{"formula": "BaMgPb", "sg": "P4/nmm", "xc": "HISS", "unit cell volume [Å³]": 204.3, "number of formula units Z": 2}
{"formula": "MoIr2Al", "sg": "P4/mmm", "xc": "r²SCAN", "unit cell volume [Å³]": 56.35, "number of formula units Z": 1}
{"formula": "InSeTe", "sg": "P2₁/c", "xc": "r2SCAN+rVV10", "unit cell volume (12 atoms) [Å³]": 367.9}
{"formula": "BiLaO₂S", "sg": "P3m1", "xc": "PET-OMAD-S (machine-learned potential)", "unit cell volume [Å³]": 93.94, "number of atoms in the cell": 5}
{"formula": "Co₃Sb₄Th₃", "sg": "I4̄3d", "xc": "r2SCAN+rVV10", "unit cell volume [Å³]": 882.4, "number of formula units Z": 4, "volume per atom [Å³]": 22.06}
{"formula": "Rh2Ir3Pt3", "sg": "C222", "xc": "GGA-PBEsol", "unit cell volume (Z = 2) [Å³]": 228.0}
{"formula": "Al₃IrNiZnZr₃", "sg": "P6̄", "xc": "PET-OMat-S (machine-learned potential)", "remark": "doubtful: it relaxed to a cell whose proportions differ from the given one's by over 8%", "unit cell volume (9 atoms) [Å³]": 153.9}
{"formula": "VB4", "sg": "C2/m", "xc": "r²SCAN", "unit cell volume [Å³]": 78.29, "number of formula units Z": 2}
{"formula": "YAlN2", "sg": "C2/m", "xc": "GGA-PBEsol", "unit cell volume (Z = 4) [Å³]": 185.8}
{"formula": "Cd₂Se₃Zn", "sg": "I4̄m2", "xc": "PBE+D3(BJ)", "unit cell volume (Z = 2) [Å³]": 321.9}
{"formula": "Cr₂P₄RhRu", "sg": "Pm", "xc": "HSE", "remark": "not the ground state; doubtful: the cell isn't fully relaxed", "unit cell volume [Å³]": 108.0, "number of atoms in the cell": 8}
{"formula": "ErPS₄", "sg": "I4₁/amd", "xc": "MACE-MPA-0 (machine-learned potential)", "unit cell volume (Z = 4) [Å³]": 566.2}
{"formula": "ordered Na₀.₇₅Li₁.₂₅S", "sg": "Pm", "xc": "r²SCAN", "unit cell volume (12 atoms) [Å³]": 214.5}
{"formula": "Cu₃HgPd", "sg": "C2/c", "xc": "MACE-MPA-0 (machine-learned potential)", "unit cell volume [Å³]": 290.4, "number of formula units Z": 4}
{"formula": "KIrTe2", "sg": "P-3m1", "xc": "AM05", "unit cell volume (Z = 1) [Å³]": 112.5}
{"formula": "NbS₂Ti", "sg": "P6̄m2", "xc": "r²SCAN", "unit cell volume [Å³]": 60.84, "number of formula units Z": 1}
{"formula": "LiRu₃Si₃Ti₂", "sg": "Amm2", "xc": "GGA-PBEsol", "unit cell volume (18 atoms) [Å³]": 242.8}
{"formula": "Mn3O(CN2)2", "sg": "R3m", "xc": "r²SCAN", "unit cell volume (hexagonal axes) [Å³]": 348.6, "number of formula units Z": 3}
{"formula": "sodium orthoantimonate", "sg": "I4̄3m", "xc": "PBEsol+D3(BJ)", "unit cell volume (16 atoms) [Å³]": 203.1}
{"formula": "In₃IrPdTi₃", "sg": "P6̄", "xc": "SevenNet-l3i5 (machine-learned potential)", "unit cell volume (Z = 1) [Å³]": 147.9}
{"formula": "LaMnSnO", "sg": "P4/nmm", "xc": "r²SCAN", "unit cell volume (Z = 2) [Å³]": 175.9}
{"formula": "Fr2RbInI6", "sg": "Fm-3m", "xc": "r2SCAN+rVV10", "unit cell volume (Z = 4) [Å³]": 1974, "volume per atom [Å³]": 49.34}
{"formula": "PrPt₂", "sg": "Fd3̄m", "xc": "r2SCAN+D3", "unit cell volume (Z = 8) [Å³]": 465.6, "volume per atom [Å³]": 19.40}
{"formula": "AlFeLa₂O₆", "sg": "P4/mmm", "xc": "GGA-PBEsol", "unit cell volume [Å³]": 108.6, "number of formula units Z": 1}